DFT results

Formula  Space group  Functional  Theoretical density [g/cm^3]  Energy relative to the most stable decomposition products [meV atom⁻¹]  Cohesive energy Ec [eV/atom]
Sr2SnO4  #138  r2SCAN  5.71  -11  5.24